## fluorite-type AuGa2
RPBE results
density of electronic states g(E) within roughly 0.2 eV on either side of the Fermi level: 0.339 states/eV per atom
average electron speed at the Fermi level: 11.01 10⁵ m/s
GH: 15.80 GPa
polycrystalline Young's modulus (Hill): 43.56 GPa
stiffness matrix element C11: 73.43 GPa
stiffness matrix element C12: 53.02 GPa

## TiP-type zirconium monoarsenide (space group No. 194), under an applied pressure of 16 GPa
GGA-PBE results
density of electronic states g(E) within roughly 0.2 eV on either side of the Fermi level: 0.271 states/eV per atom

## beta1-Cu3Al (space group No. 225)
r2SCAN meta-GGA results
density of electronic states g(E) within roughly 0.2 eV on either side of the Fermi level: 0.254 states/eV per atom
average electron speed at the Fermi level: 12.29 10⁵ m/s
orientationally averaged unscreened plasma frequency: 9.311 eV
⟨ρλ⟩ (orientational average): 7.095 10⁻¹⁶ Ω m²

## FeNi2 (space group No. 10)
r2SCAN meta-GGA results
density of electronic states g(E) within roughly 0.2 eV on either side of the Fermi level: 0.746 states/eV per atom
spin polarization near the Fermi level: -64.98 %
largest local magnetic moment (spin contribution): 2.942 μB

## gamma''-iron mononitride, under biaxial strain of +1.5% in the (001) plane
DFT-LDA results
density of electronic states g(E) within roughly 0.2 eV on either side of the Fermi level: 0.651 states/eV per atom
average electron speed at the Fermi level: 3.649 10⁵ m/s
ΔE vs. the undeformed cell: 3.108 meV atom⁻¹
average in-plane normal stress (+ tensile, − compressive): 3.793 GPa

## epsilon-zirconium dihydride (space group No. 139)
WC results
density of electronic states g(E) within roughly 0.2 eV on either side of the Fermi level: 0.194 states/eV per atom
average electron speed at the Fermi level: 4.505 10⁵ m/s

## L12 NbZn3 (space group Pm-3m)
GGA-PBEsol results
density of electronic states g(E) within roughly 0.2 eV on either side of the Fermi level: 0.343 states/eV per atom
average electron speed at the Fermi level: 5.508 10⁵ m/s
GH: 80.89 GPa
polycrystalline Young's modulus (Hill): 203.3 GPa
stiffness matrix element C11: 217.2 GPa
stiffness matrix element C12: 100.2 GPa

## silver (Ag) (space group No. 225), under biaxial strain of -1.5% in the (001) plane
PBEsol+SOC results
density of electronic states g(E) within roughly 0.2 eV on either side of the Fermi level: 0.268 states/eV per atom
average electron speed at the Fermi level: 14.15 10⁵ m/s